Compound & Symmetry & Case & Theory & Result & lab value \\
\hline
BaCaMg & #107 & - & HSE06 & density of states within about 0.2 eV of the Fermi level 1.026 states/eV per atom; mean Fermi velocity 3.079 10⁵ m/s & - \\
Ti$_2$Rh & #139 & - & r2SCAN+D3(BJ)-ATM & density of states within about 0.2 eV of the Fermi level 0.425 states/eV per atom; mean Fermi velocity 4.381 10⁵ m/s & - \\
ordered AuMg$_{0.5}$Zn$_{0.5}$ & #123 & lattice fixed to that of Au$_2$AgZn & r2SCAN & density of states within about 0.2 eV of the Fermi level 0.240 states/eV per atom; mean Fermi velocity 11.18 10⁵ m/s & - \\
RhCo$_2$Pt & #119 & (100) surface plane, film 5.5 angstroms in thickness & r2SCAN & density of states within about 0.2 eV of the Fermi level 0.947 states/eV per atom; largest spin moment on one atom 2.223 μB & - \\
TaNb3Ru4 & P4/mmm & (110) surface, 8.6 Å film & HSE06 & density of states within about 0.2 eV of the Fermi level 0.656 states/eV per atom & - \\
NbTiMo$_2$ & #44 & lattice fixed to that of NbWMo$_2$ & LDA & density of states within about 0.2 eV of the Fermi level 0.922 states/eV per atom; mean Fermi velocity 4.085 10⁵ m/s & - \\
AuSn$_2$In & #139 & - & LDA (VWN) & density of states within about 0.2 eV of the Fermi level 0.410 states/eV per atom & - \\
Hf$_3$Ru$_4$Zn & #166 & biaxially strained by +1% in the (0001) plane & r2SCAN & density of states within about 0.2 eV of the Fermi level 0.457 states/eV per atom; energy relative to the unstrained cell 3.379 meV/atom; mean in-plane stress, positive in tension 3.405 GPa & - \\
Hf$_8$W & #139 & - & r2SCAN & density of states within about 0.2 eV of the Fermi level 1.477 states/eV per atom & - \\
Li$_2$BaSbP & #107 & lattice fixed to that of Li$_2$BaAsP & optB86b-vdW & density of states within about 0.2 eV of the Fermi level 0.080 states/eV per atom & - \\
RhSn$_2$ & #225 & - & r2SCAN+rVV10 & density of states within about 0.2 eV of the Fermi level 0.360 states/eV per atom; mean Fermi velocity 8.962 10⁵ m/s & - \\
alpha-tantalum metal & - & - & LAK & density of states within about 0.2 eV of the Fermi level 1.267 states/eV per atom; mean Fermi velocity 5.820 10⁵ m/s; Drude plasma energy (mean over directions) 8.083 eV; resistivity times mean free path, ρλ (mean over directions) 4.814 10⁻¹⁶ Ω m² & plasma energy 6.2 eV \\
Ag$_2$Pd$_3$Zn & #123 & - & PBEsol & density of states within about 0.2 eV of the Fermi level 0.329 states/eV per atom & - \\
PdAg & #187 & - & MS2 & density of states within about 0.2 eV of the Fermi level 0.471 states/eV per atom; mean Fermi velocity 6.871 10⁵ m/s & - \\
Sc$_2$TiN$_2$ & #166 & - & PBEsol & density of states within about 0.2 eV of the Fermi level 0.410 states/eV per atom; shear modulus (Hill average) 48.09 GPa; Young's modulus (Hill average) 129.6 GPa; elastic constant C11 329.2 GPa; elastic constant C12 76.14 GPa; elastic constant C13 49.69 GPa & - \\
rock-salt yttrium monosulfide & #225 & - & vdW-DF-cx & density of states within about 0.2 eV of the Fermi level 0.457 states/eV per atom; mean Fermi velocity 8.674 10⁵ m/s & - \\